First-principles data

compound, theory, remark, binding energy per unit area [meV Å⁻²]
MoO3 on WSi2N4, r2SCAN+rVV10, "unreliable, as it has next to no gap", 19.19